Simulation summary

Formula  Space group  Method  Result
boron subphosphide  R3̄m  DFT (r2SCAN)  cell volume V (hexagonal axes) 366.2 Å³; number of formula units Z 6
RbKLiTiOF₅  Imm2  hybrid DFT (HSE06)  cell volume V (20 atoms) 276.7 Å³
CdBe₂S₂Se  R3m  DFT-PBEsol  cell volume V (hexagonal axes, Z = 3) 327.3 Å³
Ta₃WS₈  R3m  r²SCAN+rVV10  cell volume V (hexagonal axes, Z = 3) 688.3 Å³
ordered Hf₀.₅Ti₀.₅Ge  R3̄m  DFT-PBEsol  cell volume V (hexagonal axes, 12 atoms) 217.5 Å³
Mn₂VS₃  Pbcm  r²SCAN+rVV10  cell volume V 393.1 Å³; number of atoms in the cell 24
Y3ZrO6  R-3  r²SCAN+rVV10  cell volume V (hexagonal axes, Z = 6) 863.4 Å³; volume per atom 14.39 Å³
Zr₃ZnC  Cmmm  DFT (r2SCAN)  cell volume V (20 atoms) 364.6 Å³
NaTl₂U₃Se₈  R3m  r²SCAN+rVV10  cell volume V (hexagonal axes) 1396 Å³; number of formula units Z 3
Sc7PS5  Cmcm  DFT (LDA)  cell volume V (Z = 4) 885.6 Å³
AgCuF₃  Pm3̄m  SCAN  cell volume V (5 atoms) 60.66 Å³
LaLuN₂  P4/mmm  r²SCAN-L  cell volume V (Z = 1) 64.55 Å³
CdRhNiPb  F-43m  HISS  cell volume V 259.8 Å³; number of formula units Z 4
Ca8Si17O36F12  P2  DFT (r2SCAN)  cell volume V (73 atoms) 941.7 Å³
MoGa  Pm3̄m  MACE-MPA-0 (machine-learned potential)  cell volume V (Z = 1) 30.67 Å³; volume per atom 15.34 Å³
WRu₃  P6₃/mmc  hybrid DFT (HSE06)  cell volume V (8 atoms) 110.5 Å³